- LiO12SbTe3 (No. 3): r²SCAN antimony 5s occupation number per atom 0.7, DOS-weighted average of E − E_VBM over occupied Sb 5s states -8.10 eV, antimony 5p occupation number per atom 1.1, DOS-weighted average of E − E_VBM over occupied Sb 5p states -4.55 eV, tellurium 5s occupation number per atom 0.7, DOS-weighted average of E − E_VBM over occupied Te 5s states -9.87 eV
- PdPtScY (No. 216): r²SCAN bare conduction-electron plasma energy Ep 5.99 eV, lowest plasmon frequency 11.96 eV, plasmonic FOM (−Re ε/Im ε) at 633 nm 0.56, fraction of incident sunlight absorbed by an opaque specimen 38 %, fraction of daylight transmitted by a 10-nm-thick film 47 %, absorptive part ε2 of the interband dielectric function averaged from 800 to 2500 nm 17
- OsC4O4 (Ibam): rVV10 lowest optical phonon frequency at Γ (imaginary shown as negative) 37.92 cm-1
- C10H10N4O (No. 2): r²SCAN+rVV10 electron DOS effective mass 13 m_e, Nc at 300 K 1.2e+21 cm⁻³, splitting between the lowest and second-lowest conduction bands 0.31 eV, effective mass (holes) 7.6 m_e, density of states effective mass of holes 7.3 m_e, valence band effective density of states Nv at 300 K 4.9e+20 cm⁻³
- SSe2Zr (No. 11), holes: HSE06 + SOC maximum power factor divided by relaxation time at 300 K 14 ×10¹⁰ W/(m K² s), maximum power factor divided by relaxation time at 600 K 37 ×10¹⁰ W/(m K² s), maximum power factor divided by relaxation time at 900 K 55 ×10¹⁰ W/(m K² s)
- La2Mn2O3Se2 (I4/mmm), (101) surface, ending in half a plane of MnO over La, from the bulk band edges: HSE06 surface IP 3.7 eV
- N3SrW (No. 12): r²SCAN per-axis rms displacement of Sr atoms from equilibrium at 0 K 0.040 Å, per-axis rms displacement of W atoms from equilibrium at 0 K 0.027 Å, per-axis rms displacement of N atoms from equilibrium at 0 K 0.056 Å
- BaSrSeSO8 (P3m1), +1% biaxial strain in the (10-10) plane: PET-OMAD-S (machine-learned potential) energy difference ΔE with respect to the unstrained lattice 0.149 meV/atom, average in-plane stress (tensile positive) 0.678 GPa
- Sn2Si3Ge3 (Pm), -1% uniaxial strain along [001]: GFN1-xTB (tight binding) lowest optical phonon frequency at Γ (imaginary shown as negative) 30.34 cm-1
- Co2Ge2Th (No. 139): r²SCAN+DMFT at 600 K with a fixed double counting (remark: with mostly assumed scattering) κel (DMFT, PM phase, T = 600 K) 27.8 W m⁻¹ K⁻¹
- H2KO6P2V (No. 36): r²SCAN+U and HSE06 max. polar LO freq. 2557 cm-1
- C22H29BO4 (No. 1): r²SCAN+rVV10 mean net atomic charge of C from Bader analysis 0.08 e, mean net atomic charge of H from Bader analysis 0.03 e, mean net atomic charge of B from Bader analysis 2.26 e, mean net atomic charge of O from Bader analysis -1.27 e
- α-Mg2V2O7 (P21/c), Mo on V's site, site 4e at 0.36 0.74 0.03: r²SCAN with HSE06 band edges (remark: further charges may be stable) zero-phonon line energy E_ZPL for capture of a hole by the defect with charge 0 3.63 eV, Franck–Condon shift for hole capture at charge 0 0.57 eV, average phonon energy for hole capture in charge state 0 91 meV, S (Huang–Rhys, lower bound) for h⁺ capture at q = 0 6.2, crossing-point barrier for nonradiative multiphonon hole capture by the center in charge state 0 4.16 eV, peak emission energy Eem for hole capture at charge 0 (if radiative) 3.07 eV
- SiTi2 (No. 140): PBEsol average DOS within approximately ±0.4 eV of the Fermi level 0.666 states/eV per atom
- Sc2Ir3Si (P63/mmc): r²SCAN principal component of the electric field gradient at the scandium site 0.40 ×10²¹ V/m², asymmetry parameter of the electric field gradient at Sc 0.00, Sc quadrupolar coupling constant CQ (absolute value) 2.15 MHz, highest-frequency Sc NQR line 0.461 MHz, principal component of the electric field gradient at the silicon site -2.81 ×10²¹ V/m², asymmetry parameter of the electric field gradient at Si 0.00
- YTaBi2O8 (Imm2): HSE06 electron band mass 0.72 m_e
- CrSbSe4 (No. 12): r²SCAN+rVV10 absolute local spin moment on Cr including SOC 2.81 μB
- CdO (P42/mnm): r²SCAN in-plane electron effective mass m*ab 0.11 m_e, electron effective mass along c 0.060 m_e [experiment: CdO (Fm-3m): electron mass = 0.14 m_e, electron mass = 0.2 m_e (300 K)]
- CrCsF6Rb2 (No. 225): PBEsol net magnetic moment μ 0.3 μB/atom
- scheelite-type BaWO4 (I41/a): PBEsol GH 25.12 GPa, Young's modulus E in the Hill approximation 66.54 GPa, second-order elastic constant C11 98.09 GPa, second-order elastic constant C12 59.64 GPa, second-order elastic constant C13 44.13 GPa, second-order elastic constant C33 83.16 GPa
- Ge4O18Si5 (No. 15): r²SCAN high-frequency dielectric constant ε∞ 2.62, lowest optical phonon frequency ω_opt(Γ) 64 cm-1, frequency of the highest optical mode at the Γ point (LO–TO splitting included) 1225 cm-1
- Ge3Si2Sr3Zn (No. 189): PBEsol lowest optical phonon frequency at Γ (imaginary shown as negative) -75.15 cm-1
- ZrPd5Al (P4/mmm): r²SCAN resistivity–mean free path product along the worst axis 35.5 ×10⁻¹⁶ Ω m²
- CrS2Sb3Se6 (No. 12): mBEEF average DOS within approximately ±0.4 eV of the Fermi level 0.292 states/eV per atom, spin polarization P close to the Fermi level -4.72 %, largest single-site spin moment (m_max) 2.913 μB
- Si2Te3S (C2): PBEsol theoretical electronic band gap 0.9 eV
- MnNb8O28Sn7 (No. 5): r²SCANh mean atomic volume 14 A^3/atom
- MoO3 on WSeS: r²SCAN+rVV10 with HSE06 band edges (remark: unreliable, as it has next to no gap; this method failed a lab check: barrier for holes) valence-band offset (WSeS minus MoO3) 2.90 eV
- CdCl2-type I2Ni: r²SCAN+U+rVV10 and HSE06 max. polar LO freq. 189 cm-1
- C2H5ClN4 (P21/c): HSE06 theoretical minimum direct band gap 5.76 eV, theoretical band-gap energy (incl. SOC) 5.75 eV
- Ga2MgN4Sn (No. 121): full matrix elements in PBEsol, on HSE06's bands mobility of electrons from a full-matrix-element calculation 1700 cm2/V·s
- V8W (I4/mmm), (100) surface, 8.9 Å film: HSE06 (remark: doubtful: it includes the strain energy of another functional's geometry) surface energy γ 2.7 J/m²
- rhombohedral Sr3P2O8(0001) covered by hexagonal CoSn(0001): r²SCAN+rVV10 (remark: this method failed a lab check: work of separation) ideal work of separation (W_sep) 0.72 J/m²